First-principles data

Crystal, Symmetry, Case, lab value, Functional, Remark, Result
Ga2TeSe2, I41md, -, -, r²SCAN + SOC, -, "undoped conductivity over relaxation time (a, 900 K) 6.3e-05 ×10¹⁸ per Ω m s; undoped conductivity over relaxation time (c, 900 K) 6.3e-05 ×10¹⁸ per Ω m s"
Ca1 Cl1 I1, "C2/m, no. 12", uniaxial strain ∥ [001]: -1.5%, -, HSE06+D3, -, calculated band gap 5.38 eV
Bi2 Nb1 Sb1, "P1, no. 1", -, -, r²SCAN+rVV10, -, formation energy -0.10 eV per atom
Ca1 In9 Rh2, "P6/mmm, no. 191", -, -, DFT (r2SCAN), -, interband ε2 (0.5 eV) 29; interband ε2 (0.75 eV) 35; interband ε2 (1 eV) 36; interband ε2 (1.25 eV) 46; interband ε2 (1.5 eV) 54; interband ε2 (2 eV) 30
As5 Ga4 In2 Sb1, "P3m1, no. 156", -, -, PET-MAD-S 1.6 (machine-learned potential), -, shear modulus (Hill average) 31.19 GPa; Young's modulus (Hill average) 79.16 GPa; elastic constant C11 99.38 GPa; elastic constant C12 38.53 GPa; elastic constant C13 27.43 GPa; elastic constant C33 129.7 GPa
Ba2 Bi1 O6 Yb1, "R-3, no. 148", -, -, DFT (r2SCAN), -, "electrons per atom (filled shells, Ba 5p) 5.9; band centre from the valence band top (filled shells, Ba 5p) -11.07 eV; electrons per atom (filled shells, Yb 5d) 1.4; band centre from the valence band top (filled shells, Yb 5d) -2.82 eV; electrons per atom (filled shells, Yb 4f) 13; band centre from the valence band top (filled shells, Yb 4f) -1.34 eV"
ordered InGa₀.₅Al₀.₅O₃, "P-6m2, no. 187", +1.6% equibiaxial strain in (0001), -, DFT-PBEsol, without LO-TO splitting, highest zone-center phonon 728 cm⁻¹
F4 Np1 O1, "I4/m, no. 87", -, -, r²SCAN+rVV10 shifted to the HSE06 gap, -, refractive index at 589 nm (across c) 1.80; refractive index at 589 nm (along c) 2.16
Y5PS5, C2/m, -, -, DFT (r2SCAN), "metallic, and in good metals electrons carry most of the heat", bulk over shear modulus 1.57; longitudinal sound speed 5.98 km/s; transverse sound speed 3.51 km/s; mean sound speed 3.89 km/s; Debye temperature 405 K; minimum lattice thermal conductivity 0.89 W/(m K)
amorphous Al42Mg24Hf22Y12 oxide, -, -, -, r²SCAN+rVV10, a learned potential made the glass, harmonic heat capacity (100 K) 0.170 J/(g K); harmonic heat capacity (150 K) 0.277 J/(g K); harmonic heat capacity (200 K) 0.365 J/(g K); harmonic heat capacity (250 K) 0.434 J/(g K); harmonic heat capacity (300 K) 0.486 J/(g K); harmonic heat capacity (400 K) 0.554 J/(g K)
O4 S1 Zn1, "Cmcm, no. 63", -, -, DFT (r2SCAN), -, electron density of states mass 0.44 m_e; effective density of conduction states at 300 K 7.3e+18 per cm³; distance to the next conduction band 3.01 eV; hole mass 1.9 m_e; hole density of states mass 1.9 m_e; effective density of valence states at 300 K 6.8e+19 per cm³
O14 P5 Tb1, "P2₁/c, no. 14", -, -, DFT (r2SCAN), -, mean Bader basin volume (Tb) 13.6 Å³; mean Bader basin volume (P) 2.9 Å³; mean Bader basin volume (O) 15.6 Å³
C1 Sn3 Zr5, "P6₃/mcm, no. 193", -, -, DFT (r2SCAN), -, density 7.51 g/cm³; energy above competing phases -21 meV/atom; cohesive energy 5.86 eV/atom; states at Fermi level 0.64 per eV per atom
ordered Mg₀.₅Zn₀.₅O, "Pmc2₁, no. 26", point defect V_Mg, -, r²SCAN with HSE06 band edges, -, emission width at 300 K (electron capture at charge -1) 0.54 eV
scheelite-type PbMoO₄, -, -, "bulk modulus = 70.8 GPa (wulfenite, single crystal, 298 K, adiabatic)", optB86b-vdW, -, bulk modulus 74 GPa
alpha-CsReO₄, "I4₁/amd, no. 141", -, -, r²SCAN+rVV10, -, volume 20.6 Å³ per atom
Ag1 Cu1 O4 Rh1, "Imma, no. 74", -, -, r²SCAN+U, -, field gradient Vzz (Rh) 6.68 ×10²¹ V/m²; field gradient's asymmetry (Rh) 0.02
Cd4 S6 Se1 Zn3, "R3m, no. 160", -1% equibiaxial strain in (0001), -, hybrid DFT (HSE06), without LO-TO splitting, highest zone-center phonon 335 cm⁻¹
GaN with an a-Al₀.₇Si₀.₃O₀.₃₇N₀.₈₆ overlayer, -, -, -, dielectric-dependent PBE0, a learned potential made the glass, calculated insulator gap 4.805 eV
Fe4 Hf1 Zn1, "F-43m, no. 216", -, -, DFT (r2SCAN), -, permittivity at 633 nm (ε1) -1.1; permittivity at 633 nm (ε2) 18
Al1 O4 Ta1, "C2/m, no. 12", -, -, hybrid DFT (HSE06), -, calculated band gap 5.78 eV
ordered Sc₂P₀.₅As₀.₅Bi, "P2/m, no. 10", strained +3.6% in shear between [010] and [001], -, SevenNet-0 (machine-learned potential), -, lowest optical phonon at the zone centre (negative if imaginary) 37.77 cm⁻¹
Cu1 Hf1 Ni1 Rh1, "Pmmm, no. 47", -, -, DFT (r2SCAN), -, volume 13.8 Å³ per atom
γ-Ge₃N₄, "Fd-3m, no. 227", uniaxial strain ∥ [001]: +1%, -, evGW0@PBEsol, -, calculated band gap 3.20 eV
Pt5Al3, Pbam, at 300 K, -, DFT (r2SCAN), -, median free path (heat carriers) 11 nm; median speed (heat carriers) 1.8 km/s; median lifetime (heat carriers) 5.2 ps
Ge3 Hf1 Pd12, "P4/mmm, no. 123", -, -, DFT (r2SCAN), -, formation energy -0.48 eV per atom
Cr3 Li3 Mn5 O16, "Cm, no. 8", -, -, r²SCAN+U, -, volume 10.1 Å³ per atom
3R-AgInO₂, -, -, -, HSE06 + SOC, -, undoped conductivity over relaxation time (900 K) 0.00073 ×10¹⁸ per Ω m s
F1 La1 O1, "Pnma, no. 62", -, -, DFT (r2SCAN), -, gap slope with pressure 21.2 meV/GPa; calculated gap slope with log volume -2.63 eV; calculated least direct gap slope with log volume -2.64 eV; hydrostatic bulk modulus 124 GPa
Al1 Au1 Tm1, "Pnma, no. 62", -, -, DFT (r2SCAN), -, mean Bader charge (Tm) 1.65 e; mean Bader charge (Au) -2.96 e; mean Bader charge (Al) 1.31 e
Sr4SSe3, Cmmm, -, -, DFT (r2SCAN), -, calculated band gap 2.67 eV
Al1 Bi1 O3, "C2/m, no. 12", +2% equibiaxial strain in (001), -, hybrid DFT (HSE06), -, calculated band gap 3.79 eV